Calculated properties

When Rb6MgS4 [P63mc] is calculated with r²SCAN+rVV10, the isochoric specific heat capacity (298 K) is 0.395 J/g·K.